r2SCAN+rVV10 gives Ni₂CoS₆ [C2/m] an E_hull of 127 meV/atom, a cohesive energy (E_coh) of 4.04 eV/atom, an electronic DOS g(E_F) of 0.27 per eV per atom, an unrenormalised electronic heat capacity coefficient of 5.76 mJ/(mol K²) and a D_calc of 4.15 g/cc.
r2SCAN+U+rVV10 predicts that NiO₂ [R-3m] has a heat capacity C_v at 50 K of 3.3 J/(mol K), a heat capacity C_v at 100 K of 10.8 J/(mol K), a heat capacity C_v at 200 K of 31.8 J/(mol K), a heat capacity C_v at 298 K of 48.0 J/(mol K), a heat capacity C_v at 600 K of 66.3 J/(mol K) and a heat capacity C_v at 1000 K of 71.7 J/(mol K).
DFT (r2SCAN) predicts that Tl₂CuGeCl₆ [Fm-3m] has an E_hull of 29 meV/atom, a cohesive energy (E_coh) of 2.96 eV/atom, an electronic DOS g(E_F) of 0.13 per eV per atom, an unrenormalised electronic heat capacity coefficient of 3.0 mJ/(mol K²), a D_calc of 5.19 g/cc and a SOC-corrected formation energy of -0.952 eV/atom.
DFT (r2SCAN) predicts that CrMn6SnN2 [P4/mmm] has an E_hull of 37 meV/atom, a cohesive energy (E_coh) of 3.88 eV/atom, an electronic DOS g(E_F) of 0.43 per eV per atom, an unrenormalised electronic heat capacity coefficient of 10.2 mJ/(mol K²), a D_calc of 6.66 g/cc and a SOC-corrected formation energy of -0.309 eV/atom.
DFT (r2SCAN) predicts that Yb₃TlN [Pm-3m] has an E_hull of 0.0 meV/atom, a cohesive energy (E_coh) of 3.54 eV/atom, an electronic DOS g(E_F) of 2.39 per eV per atom, an unrenormalised electronic heat capacity coefficient of 28.15 mJ/(mol K²), a D_calc of 11.12 g/cc and a SOC-corrected formation energy of -1.032 eV/atom.
DFT (r2SCAN) predicts that ScZr₂C₂ [Immm] has an E_hull of 58 meV/atom, a cohesive energy (E_coh) of 6.90 eV/atom, an electronic DOS g(E_F) of 0.43 per eV per atom, an unrenormalised electronic heat capacity coefficient of 5.00 mJ/(mol K²) and a D_calc of 5.32 g/cc.
DFT (r2SCAN) predicts that BaMgAg2Au [Imm2] has an E_hull of 61 meV/atom, a cohesive energy (E_coh) of 2.96 eV/atom, an electronic DOS g(E_F) of 0.48 per eV per atom, an unrenormalised electronic heat capacity coefficient of 5.60 mJ/(mol K²), a D_calc of 7.66 g/cc and a SOC-corrected formation energy of -0.376 eV/atom.
DFT (r2SCAN) predicts that Au9ZnIn2 [P-1] has an E_hull of 40 meV/atom, a cohesive energy (E_coh) of 3.19 eV/atom, an electronic DOS g(E_F) of 0.26 per eV per atom, an unrenormalised electronic heat capacity coefficient of 7.3 mJ/(mol K²), a D_calc of 15.04 g/cc and a SOC-corrected formation energy of -0.106 eV/atom.